- YCoSn (Pnma): DFT-r2SCAN energy above hull 66 meV/atom, cohesive energy 4.54 eV/atom, states at Fermi level 0.53 per eV per atom, unenhanced Sommerfeld coefficient 3.75 mJ/(mol K²), density 7.00 g/cm³, formation energy with spin-orbit coupling -0.504 eV/atom
- Ni$_{2}$Ga with Pt substituted for 3 of the 16 Ni atoms: DFT-r2SCAN volume change on forming from the elements -13.6 %, heat of formation -0.374 eV/atom, energy above competing phases 0.017 eV/atom
- iron monoboride (FeB) (Cmcm): PBEsol+DMFT electronic heat capacity coefficient γ 29.00 mJ/(mol K²) [observed: FeB (Pnma): Sommerfeld coefficient 10.33 mJ/(mol K²)]
- V$_{2}$Ru$_{5}$As (Pbam): DFT-r2SCAN energy above hull 0.0 meV/atom, cohesive energy 5.76 eV/atom, states at Fermi level 0.37 per eV per atom, unenhanced Sommerfeld coefficient 6.96 mJ/(mol K²), density 10.53 g/cm³
- strontium tetrachloroaluminate (SrAl2Cl8) (P2/c): r2SCAN+rVV10 vibrational entropy (50 K) 59 J/(mol K), vibrational entropy (100 K) 151 J/(mol K), vibrational entropy (200 K) 286 J/(mol K), vibrational entropy (298 K) 380 J/(mol K), vibrational entropy (600 K) 561 J/(mol K), vibrational entropy (1000 K) 698 J/(mol K)
- Ta$_{3}$Mo$_{2}$Rh (P4/mmm): DFT-r2SCAN energy above hull 32 meV/atom, cohesive energy 7.08 eV/atom, states at Fermi level 0.63 per eV per atom, unenhanced Sommerfeld coefficient 9.00 mJ/(mol K²), density 14.11 g/cm³, formation energy with spin-orbit coupling -0.323 eV/atom
- Pd5Al6 (P-3m1): a learned potential, harmonic, on a structure that the potential relaxed and DFT didn't ratio of the lowest phonon gap's upper edge to its lower (1 if there is no gap) by a learned potential 1.05, zero-point energy by a learned potential 36.2 meV per atom, vibrational entropy at 298 K by a learned potential 339 J/(mol K)
- Co$_{3}$GaAl$_{2}$ (P4/mmm): DFT-r2SCAN vibrational entropy (50 K) 4.2 J/(mol K), vibrational entropy (100 K) 27.6 J/(mol K), vibrational entropy (200 K) 88.8 J/(mol K), vibrational entropy (298 K) 137.4 J/(mol K), vibrational entropy (600 K) 235.2 J/(mol K), vibrational entropy (1000 K) 310.2 J/(mol K)
- AcMgTlH (P4/nmm): DFT-r2SCAN energy above hull 0.0 meV/atom, cohesive energy 2.92 eV/atom, states at Fermi level 0.39 per eV per atom, unenhanced Sommerfeld coefficient 3.72 mJ/(mol K²), density 8.16 g/cm³, formation energy with spin-orbit coupling -0.547 eV/atom
- Mg4In3Sn2 (P-1): DFT-r2SCAN energy above hull 91 meV/atom, cohesive energy 2.37 eV/atom, states at Fermi level 0.38 per eV per atom, unenhanced Sommerfeld coefficient 8.19 mJ/(mol K²), density 5.32 g/cm³, formation energy with spin-orbit coupling -0.084 eV/atom
- Ir$_{3}$Te$_{4}$S$_{2}$ (C2/m): DFT-r2SCAN energy above hull 38 meV/atom, cohesive energy 4.41 eV/atom, states at Fermi level 0.17 per eV per atom, unenhanced Sommerfeld coefficient 3.51 mJ/(mol K²), density 9.82 g/cm³, formation energy with spin-orbit coupling -0.352 eV/atom
- YMgAuZn (F-43m): DFT-r2SCAN energy above hull 24 meV/atom, cohesive energy 3.27 eV/atom, states at Fermi level 0.48 per eV per atom, unenhanced Sommerfeld coefficient 4.52 mJ/(mol K²), density 7.79 g/cm³, formation energy with spin-orbit coupling -0.604 eV/atom
- kyawthuite (bismuth antimonate) (BiSbO4): DFT-r2SCAN vibrational entropy (50 K) 12.6 J/(mol K), vibrational entropy (100 K) 37.2 J/(mol K), vibrational entropy (200 K) 86.4 J/(mol K), vibrational entropy (298 K) 128.4 J/(mol K), vibrational entropy (600 K) 219.0 J/(mol K), vibrational entropy (1000 K) 292.2 J/(mol K)
- La$_{16}$Co$_{5}$Ir$_{3}$ (Cm): DFT-r2SCAN energy above hull 86 meV/atom, cohesive energy 4.71 eV/atom, states at Fermi level 0.89 per eV per atom, unenhanced Sommerfeld coefficient 50.4 mJ/(mol K²), density 6.69 g/cm³, formation energy with spin-orbit coupling -0.203 eV/atom
- Ba$_{5}$SrTe$_{6}$ (C2/m): r2SCAN+rVV10 isochoric heat capacity (50 K) 187 J/(mol K), isochoric heat capacity (100 K) 263 J/(mol K), isochoric heat capacity (200 K) 289 J/(mol K), isochoric heat capacity (298 K) 295 J/(mol K), isochoric heat capacity (600 K) 299 J/(mol K), isochoric heat capacity (1000 K) 299 J/(mol K)
- gadolinium orthotantalate (GdTaO4) (P2/c): DFT-r2SCAN isochoric heat capacity (50 K) 19.8 J/(mol K), isochoric heat capacity (100 K) 50.4 J/(mol K), isochoric heat capacity (200 K) 91.8 J/(mol K), isochoric heat capacity (298 K) 114.6 J/(mol K), isochoric heat capacity (600 K) 138.6 J/(mol K), isochoric heat capacity (1000 K) 145.2 J/(mol K)
- LaRuSiO$_{5}$ (C2/c): PET-OMat, harmonic, at constant volume, on a structure that the potential relaxed and DFT didn't harmonic heat capacity at 298 K by a learned potential 146.4 J/(mol K)
- 46.8B$_{2}$O$_{3}$–29SiO$_{2}$–14.5Y$_{2}$O$_{3}$–9.7ZnO glass (mol%): r2SCAN+rVV10 (remark: a learned potential made the glass) vibrational entropy at 300 K 1.76 k_B per atom, zero-point energy 109 meV/atom
- Y$_{4}$RuCd (F$\bar{4}$3m): DFT-r2SCAN energy above hull 1 meV/atom, cohesive energy 4.30 eV/atom, states at Fermi level 0.85 per eV per atom, unenhanced Sommerfeld coefficient 12.00 mJ/(mol K²), density 5.98 g/cm³
- Mg3Ni2Si3 (Cmcm): DFT-r2SCAN energy above hull 18 meV/atom, cohesive energy 3.90 eV/atom, states at Fermi level 0.34 per eV per atom, unenhanced Sommerfeld coefficient 6.40 mJ/(mol K²), density 3.78 g/cm³
- MoRu$_{7}$ (P$\bar{6}$m2): DFT-r2SCAN vibrational entropy (50 K) 8.8 J/(mol K), vibrational entropy (100 K) 55.2 J/(mol K), vibrational entropy (200 K) 155.2 J/(mol K), vibrational entropy (298 K) 225.6 J/(mol K), vibrational entropy (600 K) 360.0 J/(mol K), vibrational entropy (1000 K) 460.8 J/(mol K)
- AlB2-type niobium diboride (NbB2), +2.4% biaxial strain in the (10-10) plane: PBEsol+DMFT electronic heat capacity coefficient γ 2.802 mJ/(mol K²) [observed: unstrained NbB2 (P6/mmm): Sommerfeld coefficient 2.331 mJ/(mol K²)]
- Zr$_{3}$TaS$_{8}$ (R$\bar{3}$m): r2SCAN+rVV10 energy above hull 38 meV/atom, cohesive energy 5.85 eV/atom, states at Fermi level 0.33 per eV per atom, unenhanced Sommerfeld coefficient 9.2 mJ/(mol K²), density 4.42 g/cm³, formation energy with spin-orbit coupling -1.611 eV/atom
- BaNiZn (P6$_{3}$/mmc): PBEsol+DMFT electronic heat capacity coefficient γ 3.858 mJ/(mol K²)